| Crystal | Symmetry | Case | Theory | Result |
|---|---|---|---|---|
| cobalt carbide Co$_{2}$C | Pnnm | +2.4% strain along [100], no Poisson relaxation | PBEsol | lowest optical phonon at the zone centre (negative if imaginary) 129.5 cm⁻¹ |
| intermetallic Pd$_{3}$Ga | Pm$\bar{3}$m | - | MACE-MPA-0 (machine-learned potential) | lowest optical phonon at the zone centre (negative if imaginary) 95.03 cm⁻¹ |
| strontium zinc nitride SrZn$_{2}$N$_{2}$ | P$\bar{3}$m1 | - | PBEsol | lowest optical phonon at the zone centre (negative if imaginary) 129.2 cm⁻¹ |
| Sr$_{4}$BaN$_{2}$Se$_{2}$ | C2/m | using the BaSr$_{4}$N$_{2}$S$_{2}$ cell parameters | PBEsol | lowest optical phonon at the zone centre (negative if imaginary) 30.78 cm⁻¹ |
| intermetallic BaPt$_{2}$In | R$\bar{3}$m | - | PBEsol | lowest optical phonon at the zone centre (negative if imaginary) 56.47 cm⁻¹; resistivity from phonons at 300 K (in the basal plane) 11.96 μΩ cm; resistivity from phonons at 300 K (along c) 96.82 μΩ cm; electron-phonon coupling constant λ 0.330; electrons' mean free path at 300 K 9.882 nm |
| intermetallic ZrAuAl | F$\bar{4}$3m | - | EAM (force field) | lowest optical phonon at the zone centre (negative if imaginary) 140.0 cm⁻¹ |
| LiCu2BiS4 | I-42m | +1.5% biaxial strain in the (001) plane, other dimensions held | r2SCAN | lowest optical phonon at the zone centre (negative if imaginary) 73.13 cm⁻¹ |
| Sn$_{3}$Se$_{2}$Te | C2/c | - | r2SCAN | lowest optical phonon at the zone centre (negative if imaginary) -59.25 cm⁻¹ |
| ordered Cd$_{0.5}$Zn$_{0.5}$S$_{0.5}$Se$_{0.5}$ | R3m | - | LDA | lowest optical phonon at the zone centre (negative if imaginary) 29.02 cm⁻¹ |
| BeHgS2 | Cm | - | PBEsol | lowest optical phonon at the zone centre (negative if imaginary) 23.82 cm⁻¹ |
| lanthanum cobalt silicide LaCoSi | I4$_{1}$md | - | HSE06 | lowest optical phonon at the zone centre (negative if imaginary) 13.54 cm⁻¹ |
| calcium tin oxide Ca$_{2}$Sn$_{3}$O$_{8}$ | C2/m | - | PBEsol | lowest optical phonon at the zone centre (negative if imaginary) 116.3 cm⁻¹; mean electronic relative permittivity 3.758; long-wavelength refractive index (mean over directions) 1.938 |
| C15b SnCu$_{4}$Mg | - | (001) biaxial strain, ε = -2% | PBEsol | lowest optical phonon at the zone centre (negative if imaginary) 73.64 cm⁻¹ |
| Hf3GeC | Cmcm | on the lattice of Hf3SiC | r2SCAN | lowest optical phonon at the zone centre (negative if imaginary) 95.09 cm⁻¹ |
| Ca2MoO5 | C2 | at 9 GPa | r2SCAN | lowest optical phonon at the zone centre (negative if imaginary) 160.3 cm⁻¹ |
| MoHfS$_{3}$Te | P3m1 | - | rVV10 | lowest optical phonon at the zone centre (negative if imaginary) 22.10 cm⁻¹ |
| Ca4Cd | I4/m | - | HSE06 | lowest optical phonon at the zone centre (negative if imaginary) 79.94 cm⁻¹ |
| Al$_{4}$CdP$_{4}$Te | R3m | - | r2SCAN | lowest optical phonon at the zone centre (negative if imaginary) 32.75 cm⁻¹ |
| ordered Cd$_{0.375}$Hg$_{0.25}$Zn$_{0.375}$S | P3m1 | (0001) biaxial strain, ε = -2% | r2SCAN | lowest optical phonon at the zone centre (negative if imaginary) 15.64 cm⁻¹ |
| BeNa$_{2}$GeSe$_{3}$S | P1 | ε$_{biax}$ = +1.5% in the (001) plane, all other strains zero | r2SCAN | lowest optical phonon at the zone centre (negative if imaginary) 68.57 cm⁻¹; mean electronic relative permittivity 5.014; long-wavelength refractive index (mean over directions) 2.239 |
| InGa2AlP4 | P-42m | -0.5% biaxial strain in the (001) plane | PBEsol | lowest optical phonon at the zone centre (negative if imaginary) 77.84 cm⁻¹; mean electronic relative permittivity 10.18; long-wavelength refractive index (mean over directions) 3.191 |
| potassium gallium selenide KGaSe$_{2}$ | C2/c | ε$_{biax}$ = +2.4% in the (001) plane, all other strains zero | r2SCAN | lowest optical phonon at the zone centre (negative if imaginary) 25.75 cm⁻¹; mean electronic relative permittivity 4.049; long-wavelength refractive index (mean over directions) 2.012 |
| intermetallic PtAl$_{4}$ | R$\bar{3}$m | using the NiAl$_{4}$ cell parameters | PBEsol | lowest optical phonon at the zone centre (negative if imaginary) 91.75 cm⁻¹ |
| intermetallic CuZr$_{2}$ | C2/m | pressurized to 7.5 GPa | r2SCAN | lowest optical phonon at the zone centre (negative if imaginary) 100.8 cm⁻¹ |